DFT results

Compound  Space group  Method  Result
Co2ErB2  I4/mmm, no. 139  DFT (r2SCAN)  electron-phonon coupling strength 0.25; percentage of the electron-phonon coupling constant λ from the three lowest branches 25 %; superconducting transition temperature neglecting 4f magnetic moments 0.00 K; T_c (anisotropic gap, no 4f moments) 0.00 K; phonon-enhanced Sommerfeld coefficient 4.3 mJ/(K² mol of formula units); total DOS at the Fermi level (both spins) 0.30 per eV per atom
Mg2Lu Laves phase  -  DFT (r2SCAN)  electron-phonon coupling strength 0.32; percentage of the electron-phonon coupling constant λ from the three lowest branches 17 %; superconducting critical temperature T_c 0.00 K; anisotropic superconducting transition temperature 0.00 K; phonon-enhanced Sommerfeld coefficient 7.4 mJ/(K² mol of formula units); total DOS at the Fermi level (both spins) 0.79 per eV per atom